When hole transport in marcasite ruthenium diphosphide is calculated with HSE06 with spin–orbit coupling, the Seebeck coefficient at 300 K (doping 1e+18 per cm³) is 503 μV/K, the Seebeck coefficient at 300 K (doping 1e+19 per cm³) is 308 μV/K, the Seebeck coefficient at 300 K (doping 1e+20 per cm³) is 135 μV/K and the Seebeck coefficient at 300 K (doping 1e+21 per cm³) is 42 μV/K. When Ca2PaS4 (space group Pbam) is calculated with r²SCAN, the formation energy is -2.2 eV/atom. When Zn2TeO5 (space group C2/c) (at 600 K) is calculated with r²SCAN, the frequency below which heat is carried in 100 nm grains (50%) is 71 cm-1 and the frequency below which heat is carried in 100 nm grains (90%) is 415 cm-1. We ran r2SCAN with spin–orbit coupling on hole transport in La4N2S3 (space group No. 58) and found that its Seebeck coefficient at 300 K (doping 1e+18 per cm³) is 575 μV/K, its Seebeck coefficient at 300 K (doping 1e+19 per cm³) is 377 μV/K, its Seebeck coefficient at 300 K (doping 1e+20 per cm³) is 181 μV/K and its Seebeck coefficient at 300 K (doping 1e+21 per cm³) is 40 μV/K. When VInO2 (space group No. 12) is calculated with r2SCAN+U, the field gradient Vzz (In) is 6.56 ×10²¹ V/m², the field gradient's asymmetry (In) is 0.46, the quadrupole coupling size (In) is 122 MHz, the highest NQR line (In) is 20.0 MHz, the field gradient Vzz (V) is -7.47 ×10²¹ V/m² and the field gradient's asymmetry (V) is 0.68. We ran r2SCAN+rVV10 on Rb3Fr5H8 (space group No. 166) and found that its formation energy is -0.2 eV/atom. When zincblende cobalt mononitride (under an applied pressure of 9 GPa) is calculated with AM05 (remark: without LO-TO splitting), the highest zone-center phonon is 679 cm-1. We ran r2SCAN+rVV10 on B3N3Cl6 (space group No. 146) and found that its electron mass (in the ab plane) is 0.63 m_e and its electron mass (along c) is 40 m_e. When Rh(001) on Bi2O3(−101) (bismite structure) is calculated with r2SCAN+rVV10 with HSE06 band edges, the electron barrier is 1.65 eV. When AgPt3Ba2Si4 (space group No. 115) is calculated with r²SCAN, the field gradient Vzz (Ba) is 3.46 ×10²¹ V/m², the field gradient's asymmetry (Ba) is 0.64, the quadrupole coupling size (Ba) is 19.8 MHz, the highest NQR line (Ba) is 10.5 MHz, the field gradient Vzz (Ag) is 4.45 ×10²¹ V/m² and the field gradient's asymmetry (Ag) is 0.00. When SnNi2LaGe (space group No. 129) is calculated with r²SCAN, the width of hyperbolic range is 0.00 eV and the mean interband ε2 from 800 to 2500 nm is 27. When Ga0.9Hf0.1O1.55 in contact with GaN is calculated with r2SCAN with hybrid band edges (remark: a learned potential made the glass), the hole barrier is 1.16 eV. We ran r2SCAN+U on Sr3Fe2MoO9 (space group P-3m1) and found that its formation energy is -2.5 eV/atom. When CsLuS2 (space group P63/mmc) is calculated with r2SCAN+rVV10, the band centre from the valence band top (filled shells, S 3p) is -1.58 eV. When free carriers (electrons) in ThCuKS3 (space group No. 63) is calculated with r2SCAN with spin–orbit coupling, the Seebeck coefficient at 300 K (doping 1e+18 per cm³) is -506 μV/K, the Seebeck coefficient at 300 K (doping 1e+19 per cm³) is -311 μV/K, the Seebeck coefficient at 300 K (doping 1e+20 per cm³) is -136 μV/K and the Seebeck coefficient at 300 K (doping 1e+21 per cm³) is -36 μV/K. When SrFePuO6 (space group P-31c) is calculated with r2SCAN+U, the magnetisation is 0.53 T. When an In2NiPd(110) slab (space group No. 225) (d_slab = 4.5 Å) is calculated with PBEsol+DMFT, the calculated band gap is 0.0 eV. We ran r2SCAN+rVV10 and r2SCAN on GaBiSe3 (space group No. 40) and found that its strongest infrared line is 136 cm-1, its strongest infrared line's intensity is 266 km/mol, its total infrared intensity is 1239 km/mol and its highest polar longitudinal frequency is 291 cm-1. When ScAlO3 (scandium aluminate) (space group No. 148) is calculated with r²SCAN, the mean on site force constant (Sc) is 292 N/m, the mean on site force constant (Al) is 286 N/m and the mean on site force constant (O) is 235 N/m. We ran r²SCAN on Li3TaO4 (lithium orthotantalate) (space group No. 13) (300 K) and found that its frequency below which heat is carried in 100 nm grains (50%) is 68 cm-1 and its frequency below which heat is carried in 100 nm grains (90%) is 404 cm-1. When ordered In0.25Ga0.75Te0.75S0.25 (space group No. 156) (+1% equibiaxial strain in (0001)) is calculated with PET-OMAD-S+D3(BJ) (machine-learned potential) (remark: without LO-TO splitting), the highest zone-center phonon is 287 cm-1. We ran r²SCAN on LaPd4Au (space group Cmmm) and found that its unscreened plasma energy of free electrons is 4.09 eV, its least unscreened plasma energy over polarisations is 3.82 eV, its lowest plasmon is 8.24 eV, its plasmonic quality −ε1/ε2 at 633 nm is 0.09, its sunlight absorbed by an opaque piece is 41 % and its daylight through a 10 nm film is 20 %. When InS (indium monosulfide) (space group No. 166) is calculated with r²SCAN, the electron effective mass is 0.22 m_e. In experiments on InS (orthorhombic, Pnnm), the electron mass is 0.4 m_e. We ran r²SCAN on Cu2SrSeS (space group No. 63) and found that its reflectance (450 nm) is 25 %, its reflectance (550 nm) is 35 %, its reflectance (633 nm) is 36 % and its reflectance (650 nm) is 35 %. When CuIr3Y2Si4 (space group No. 115) is calculated with r²SCAN, the shear modulus is 51.9 GPa, the Young's modulus is 141 GPa, the Poisson ratio is 0.36, the density is 9.36 g/cm³, the hydrostatic bulk modulus is 171 GPa and the universal anisotropy index is 0.76. We ran r²SCAN on Sc2Ca2Si2O (space group No. 139) and found that its bulk modulus is 75 GPa. When Zn4CoY (space group No. 216) is calculated with r²SCAN, the mean Bader charge (Y) is 1.59 e, the mean Bader charge (Co) is -0.29 e and the mean Bader charge (Zn) is -0.32 e. We ran r²SCAN on CaCo4Ga8 (space group I4/mmm) and found that its quadrupole coupling size (Co) is 18.4 MHz and its highest NQR line (Co) is 3.93 MHz. We ran r2SCAN+rVV10 on Mn2MgO8 (space group No. 164) and found that its electron mass (in the ab plane) is 3.6 m_e and its electron mass (along c) is 2.8 m_e. We ran r²SCAN on a Ni2LiGe2(02-21) slab (space group No. 164) (without spin polarization) and found that its surface energy is 1.1 J/m2. We ran optB88-vdW on a neutral Pd vacancy in La2PdAgGe2 (space group P-6m2) (24-atom cell, from the pure elements) (remark: doubtful: it includes the strain energy of another functional's geometry) and found that its formation energy is 1.6 eV. We ran r²SCAN on BiCu (space group No. 51) and found that its magnetic moment is 0.0 μB/atom.